[r2SCAN] L12 Ni₃Ge, 300 K: cubic anharmonic force as a percentage of the harmonic force at classical thermal displacements = 17, 100 × τ_4ph⁻¹/τ_total⁻¹ for heat-carrying modes = 12, 100 × κC/(κP + κC) = 3
[r2SCAN] orthorhombic Au₅PdCa₆ (No. 65): per-atom electron population of the occupied Pd(4d) states = 9.7, EF-referenced center of mass of the occupied Pd 4d partial DOS = -2.70 eV, per-atom electron population of the occupied Au(5d) states = 9.8, EF-referenced center of mass of the occupied Au 5d partial DOS = -4.81 eV
[r2SCAN] tetragonal NpP₄S₁₂(100) surface (No. 88), terminated by PS over S: out-of-plane displacement of outer sulfur atoms (positive away from the slab centre) = -0.15 angstrom, out-of-plane displacement of outer phosphorus atoms (positive away from the slab centre) = -0.14 angstrom
[r2SCAN] D8m W₅Si₃: density = 14.60 g/cc, E_coh = 6.89 eV atom⁻¹, electronic density of states at the Fermi level N(EF) = 0.46 per eV per atom [measured: density 14.54 g/cm³ (W5Si3 type)]
[HSE06+SOC] Sn2SiF8 (C2/m), holes: absolute Seebeck coefficient S(T = 300 K) at doping level N = 1e+18 cm⁻³ = 733 μV K⁻¹, absolute Seebeck coefficient S(T = 300 K) at doping level N = 1e+19 cm⁻³ = 534 μV K⁻¹, absolute Seebeck coefficient S(T = 300 K) at doping level N = 1e+20 cm⁻³ = 336 μV K⁻¹, absolute Seebeck coefficient S(T = 300 K) at doping level N = 1e+21 cm⁻³ = 142 μV K⁻¹
[r²SCAN+rVV10] cubic La₂O₃ (110) covered by tetragonal MoSi₂ (001) (remark: this method failed a lab check: work of separation): W_sep = 1.57 J m⁻²
[HSE06] Na2BeSiO4 (P21/c), Na vacancy, site 4e at 0.26 0.68 0.14 (remark: further charges may be stable): (0/-) defect level above the top of the valence band = 0.66 eV, (0/-) defect level below the bottom of the conduction band = 5.86 eV
[r2SCAN] Ca4PtO6 (R-3c): convex hull distance ΔE_hull = 5 meV atom⁻¹, E_coh = 5.40 eV atom⁻¹, density = 5.34 g/cc, heat of formation with spin-orbit effects included = -2.586 eV atom⁻¹